Simulation summary

When cubic Mg3Ni20P6 [Fm-3m] is calculated with r2SCAN, quasi-harmonic to first order, at constant pressure, with the electrons' part, if any, the C_p(300 K) from r2SCAN is 661 J/(mol K). Experimentally, ZrC (Fm-3m) has a heat capacity of 9 cal/(mol K) (single crystal, 298.15 K). When B1 ZrC is calculated with r2SCAN, quasi-harmonic to first order, at constant pressure, the C_p(300 K) from r2SCAN is 38.4 J/(mol K). When orthorhombic LuAlO3 [Pnma] is calculated with r2SCAN, quasi-harmonic to first order, at constant pressure, with the electrons' part, if any, the C_p(300 K) from r2SCAN is 91.5 J/(mol K). We ran r2SCAN, quasi-harmonic to first order, at constant pressure, with the electrons' part, if any on Heusler HoPd2In and found that its C_p(300 K) from r2SCAN is 102.8 J/(mol K). We ran r2SCAN, quasi-harmonic to first order, at constant pressure, with the electrons' part, if any on KLaF4 [P4/mmm] and found that its C_p(300 K) from r2SCAN is 139.8 J/(mol K). We ran r2SCAN, quasi-harmonic to first order, at constant pressure on zinc-blende Ge0.5Si0.5 and found that its C_p(300 K) from r2SCAN is 21.5 J/(mol K). We ran r2SCAN, quasi-harmonic to first order, at constant pressure, with the electrons' part, if any on hexagonal TmPt2B [P6222] and found that its C_p(300 K) from r2SCAN is 88.8 J/(mol K). In experiments on AlP (F-43m), the heat capacity is 42 J/(mol K) (298 K). We ran r2SCAN, quasi-harmonic to first order, at constant pressure on 2H-AlP and found that its C_p(300 K) from r2SCAN is 41.0 J/(mol K). When ScPdAs [P-62m] is calculated with r2SCAN, quasi-harmonic to first order, at constant pressure, with the electrons' part, if any, the C_p(300 K) from r2SCAN is 73.2 J/(mol K). When monoclinic ordered NdTa0.25Nb0.75O4 [P2] is calculated with r2SCAN, quasi-harmonic to first order, at constant pressure, with the electrons' part, if any, the C_p(300 K) from r2SCAN is 118.2 J/(mol K). We ran r2SCAN, quasi-harmonic to first order, at constant pressure, with the electrons' part, if any on ScCoB2 [Pnma] and found that its C_p(300 K) from r2SCAN is 71.6 J/(mol K). We ran r2SCAN+rVV10, quasi-harmonic to first order, at constant pressure on LiBa3Rh [P63/mmc] and found that its C_p(300 K) from r2SCAN is 127.5 J/(mol K). When half-Heusler MgNiSb is calculated with r2SCAN, quasi-harmonic to first order, at constant pressure, with the electrons' part, if any, the C_p(300 K) from r2SCAN is 72.6 J/(mol K). We ran r2SCAN, quasi-harmonic to first order, at constant pressure, with the electrons' part, if any on LiMgPdSn-type MnFeCoSi and found that its C_p(300 K) from r2SCAN is 90.0 J/(mol K). We ran r2SCAN, quasi-harmonic to first order, at constant pressure, with the electrons' part, if any on orthorhombic CaSiP2 [P212121] and found that its C_p(300 K) from r2SCAN is 86.4 J/(mol K). When PaZrTc2 [Fm-3m] is calculated with r2SCAN, quasi-harmonic to first order, at constant pressure, the C_p(300 K) from r2SCAN is 99.2 J/(mol K). We ran r2SCAN, quasi-harmonic to first order, at constant pressure on CaLaAu2Ge2 [P-3m1] and found that its C_p(300 K) from r2SCAN is 148.8 J/(mol K). When orthorhombic Pt2AlSbO8 [Imm2] is calculated with r2SCAN, quasi-harmonic to first order, at constant pressure, with the electrons' part, if any, the C_p(300 K) from r2SCAN is 209 J/(mol K). We ran r2SCAN, quasi-harmonic to first order, at constant pressure, with the electrons' part, if any on NiGa5 [I4/mcm] and found that its C_p(300 K) from r2SCAN is 149.4 J/(mol K). When tetragonal ZnAl2S4 [I-42m] is calculated with r2SCAN, quasi-harmonic to first order, at constant pressure, the C_p(300 K) from r2SCAN is 149.8 J/(mol K). In the lab, BiB3O6 (C2) shows a heat capacity of 169 J/(mol K) (323 K). When monoclinic BiB3O6 [C2] is calculated with r2SCAN+rVV10, quasi-harmonic to first order, at constant pressure, with the electrons' part, if any, the C_p(300 K) from r2SCAN is 142 J/(mol K). We ran r2SCAN, quasi-harmonic to first order, at constant pressure, with the electrons' part, if any on tetragonal DyPt2Ga2 [P4/nmm] and found that its C_p(300 K) from r2SCAN is 124.0 J/(mol K). We ran r2SCAN+rVV10, quasi-harmonic to first order, at constant pressure on rhombohedral LiVF3 [R32] and found that its C_p(300 K) from r2SCAN is 106.5 J/(mol K). When Rb4OBr2 [I4/mmm] is calculated with r2SCAN, quasi-harmonic to first order, at constant pressure, with the electrons' part, if any, the C_p(300 K) from r2SCAN is 181.3 J/(mol K).